At the r²SCAN level, AlB2-type HfB2 in P6/mmm shows an imaginary part of the dielectric constant due to interband transitions at 0.5 eV of 16, an imaginary part of the dielectric constant due to interband transitions at 0.75 eV of 20, an imaginary part of the dielectric constant due to interband transitions at 1 eV of 24, an imaginary part of the dielectric constant due to interband transitions at 1.25 eV of 26, an imaginary part of the dielectric constant due to interband transitions at 1.5 eV of 26 and an imaginary part of the dielectric constant due to interband transitions at 2 eV of 22.
At the r²SCAN level, a (001) slab of Sc2CoSi2 in C2/m, #12 (Sc-terminated, with Si beneath) shows a work function φ of 3.50 eV.
At the r²SCAN level, V2S3 in C2/c, #15 shows a saturation magnetisation μ_0M_s of 0.54 T and a P(E_F) of 100 %.
At the a learned potential level, non-crystalline silicon magnesium titanium oxide (Mg/(Si+Mg+Ti) = 0.11, Ti/(Si+Mg+Ti) = 0.1) shows a dens. of 2.317 g/cc, an atom density of 67.337 atoms/nm³ and a coordination number averaged over all cations of 4.107.
At the r2SCAN+rVV10 level, K3PaV2Se6 in C2/m shows a hull distance of 0.0 meV per atom, a cohesive energy per atom of 4.41 eV atom⁻¹, a crystallographic density D_x of 5.03 g/cc and a heat of formation with spin-orbit effects included of -1.436 eV atom⁻¹.
According to HSE06, on the structure from r2SCAN, of the electrons alone, at long wavelengths, Ba3Sc2IrO9 in P-3m1, #164 has an optical index n of 2.204 and an optical anisotropy Δn of 0.067.
At the r2SCAN+U level, Sr5Ti4MoO15 in Cmmm, #65 shows a magnetic moment per atom of 0.00 μ_B/atom.
According to r2SCAN+U, LiVSi2O6 clinopyroxene in C2/c, #15 has a bulk modulus B_0 of 133 GPa.
At the DD-r2SCANH level, H3BOF4 in P-1, #2 (at 6 gigapascals) shows a calculated direct band gap of 15.12 eV.
According to r²SCAN, Mn2Fe3Pt2Ni in Pmm2 (remark: not the ground state) has a volume of 13.6 A^3/atom.
According to HSE06 + SOC, a silicon/Si1−xGex (x = 0.96875) heterostructure, (001) orientation, at the in-plane lattice constant of Si0.28125Ge0.71875 has a conduction band lineup (Si0.03125Ge0.96875 measured from Si) of 0.726 eV, a valence band lineup (Si measured from Si0.03125Ge0.96875) of -0.635 eV, a calculated band gap of Si of 0.648 eV and a calculated band gap of Si0.03125Ge0.96875 of 0.740 eV.
At the r²SCAN level, Ca3Co8B6 in Fmmm shows a magnetic moment per atom of 0.00 μ_B/atom.
At the r²SCAN level, a (011) slab of Na3SbO4 in P2/c, #13 (O-terminated, with 2 Na beneath) shows an outward displacement of the outermost O atoms relative to the slab centre of -0.10 Å.
According to r²SCAN, La3Zn2In4 in C2/m, #12 has a shear modulus G of 36.5 GPa, an E-modulus of 90.4 GPa, a Poisson ratio (ν) of 0.24, a crystallographic density D_x of 6.89 g/cc, an inverse volume compressibility of 55.4 GPa and an elastic anisotropy index Aᵁ of 1.0.
At the r2SCAN+U level, chromium jarosite (KCr3(SO4)2(OH)6) shows a n(K 3p) per atom summed over filled states of 6.0, a VBM-referenced center of mass of the occupied K 3p partial DOS of -11.67 eV, a n(Cr 3d) per atom summed over filled states of 4.0, a VBM-referenced center of mass of the occupied Cr 3d partial DOS of -2.49 eV, a n(H 1s) per atom summed over filled states of 0.3 and a VBM-referenced center of mass of the occupied H 1s partial DOS of -6.75 eV.
At the HSE level, Mg3RhGa2 in Immm, #71 ([100] axis strained uniaxially by -2%) (remark: doubtful: it relaxed to a cell whose proportions differ from the given one's by over 8%) shows a minimum optical phonon frequency ω_min at the Γ point (imaginary modes negative) of 76.38 1/cm.
At the GGA-PBEsol level, CeFe2Zn3 in P6/mmm, #191 (remark: doubtful) shows a crystallographic density D_x of 8.162 g/cc, a ⟨d_NN⟩ of 2.579 Å, a lattice parameter a of 4.983 Å, a unit-cell parameter c of 4.238 Å and an average Zn-site bond length (8 nearest neighbors) of 2.526 Å.
At the r²SCAN level, Cd2V2O7 in C2/m, #12 shows a wavenumber of the highest-lying longitudinal polar phonon of 996 1/cm.
At the r²SCAN level, Tm6UO12 in R-3, #148 shows a volume of 13.4 A^3/atom.
According to r²SCAN, the (20-21) surface of NiAs-type ScTe in P63/mmc has a surface energy per unit area of 0.74 J m-2.
According to r²SCAN, half-Heusler TiCoAs has a m*_DOS (electrons) of 5.6 m_e, an electron effective density of states (Nc) at 300 K of 3.3e+20 cm^-3, an energy of the next conduction band above the lowest one of 0.20 eV, a hole effective mass m_p* of 1.2 m_e, a hole DOS effective mass of 5.8 m_e and an effective density of states in the valence band at 300 K of 3.5e+20 cm^-3.
According to r²SCAN, Ti2TaAl3 in Cmmm, #65 has a ⟨V_Bader⟩(Ti) of 12.1 Å³, a ⟨V_Bader⟩(Ta) of 22.3 Å³ and a ⟨V_Bader⟩(Al) of 16.8 Å³.
At the r²SCAN level, Ba2Pd4GaGe3 in P-4m2, #115 shows an imaginary part of the dielectric constant due to interband transitions at 3 eV of 5.4 and an imaginary part of the dielectric constant due to interband transitions at 5 eV of 6.7.
According to r²SCAN, Ra2NpCmO6 in C2/m, #12 has a volume of 17.5 A^3/atom.
According to r2SCAN+U, Mo2Si4O7(PO4)4 in P-1 (at 300 K) has a cubic force at classical thermal amplitudes (% of harmonic) of 13.
At the r2SCAN + SOC level, free holes in Zr3Ni3Sb4 in I-43d, #220 (remark: The undoped crystal's own electrons and holes change the coefficient by 10 μV/K or more up to 10¹⁹ per cm³ at 600 K and up to 10²⁰ at 900 K, and the second set's often at heavier doping and lower temperature too. Those values, of which some even have their sign reversed, hang on the gap, and on giving electrons and holes the same relaxation time. HSE06 gives these bands a gap of 0.55 eV) shows a maximum power factor per unit relaxation time (PF/τ) at 300 K of 21 ×10¹⁰ W/(m K² s), a maximum power factor per unit relaxation time (PF/τ) at 600 K of 35 ×10¹⁰ W/(m K² s) and a maximum power factor per unit relaxation time (PF/τ) at 900 K of 37 ×10¹⁰ W/(m K² s).
At the r²SCAN level, Mn4InCo7Si4 in Fd-3m, #227 (far configuration) shows a d_min(In–In) of 4.974 Å.
At the r2SCAN and HSE06 level, K3Gd(BH4)6 in P21/c, #14 shows a static ε_r of 7.0.
According to r²SCAN, Sr3Cu4Sn4 in Immm, #71 has a Sr 4d partial density of states at the Fermi level per eV per Sr atom of 0.37, a Cu 3d partial density of states at the Fermi level per eV per Cu atom of 0.11, a Sn 5s partial density of states at the Fermi level per eV per Sn atom of 0.025 and a Sn 5p partial density of states at the Fermi level per eV per Sn atom of 0.57.
At the r2SCAN+rVV10 level, Pr2Co2I in P63/mmc, #194 shows an I NQCC (absolute value) of 212 MHz and an I NQR frequency ν_NQR (highest line) of 63.6 MHz.
According to r2SCAN+rVV10, 3R-NbS2 has a largest atom-resolved magnetic moment of 0.43 μB, a saturation magnetisation μ_0M_s of 0.00 T and an energy advantage of parallel spin alignment over the best alternative arrangement of -8 meV per magnetic atom.
According to r²SCAN, MgAl2Se4 in I-42m, #121 has a lattice parameter a of 5.462 Å, a unit-cell parameter c of 11.87 Å, a crystallographic density D_x of 3.697 g/cc, a ⟨d_NN⟩ of 2.433 Å, a shortest Mg–neighbor distance in the first coordination shell of 2.565 Å and a longest Mg bond length in the first coordination shell of 2.565 Å.